| Crystal | Symmetry | Case | Method | Remark | Result |
|---|---|---|---|---|---|
| LaSbO4 (lanthanum orthoantimonate) | No. 14 | point defect Si(Sb) | r²SCAN with HSE06 band edges | further charges may be stable | emission width at 300 K (electron capture at charge 0) 0.85 eV |
| stannite-type Cu2HgGeS4 | - | point defect Ge(Cu) | r²SCAN with HSE06 band edges | further charges may be stable | emission width at 300 K (electron capture at charge +2) 0.33 eV |
| double perovskite lanthanum magnesium titanate | - | point defect Nb(Ti) | r²SCAN with HSE06 band edges | further charges may be stable | emission width at 300 K (hole capture at charge 0) 0.64 eV |
| LiTaO3 | Pnma | Ta on Li's site | r²SCAN with HSE06 band edges | further charges may be stable | emission width at 300 K (hole capture at charge +3) 0.59 eV |